Ac2MnNpO8 (P-1) was studied in r2SCAN, where its closest Mn–O contact distance equals 1.86 Å, its closest Np–O contact distance equals 1.90 Å and its closest Ac–O contact distance equals 2.42 Å.

Hf$_3$Ni$_4$As$_4$ (Pm) was studied in r2SCAN, where its closest Ni–As contact distance equals 2.35 Å and its closest Hf–As contact distance equals 2.58 Å.